Calculated properties

## dry ice (carbon dioxide)
HSE06 with spin-orbit coupling results
valence-band-edge valley splitting calculated with HSE06: 0.000 meV
Rashba character of the spin texture around the conduction band minimum in HSE06: 0.00 %
Rashba-like share of the spin pattern at the top of the valence band (HSE06 hybrid functional): 0.00 %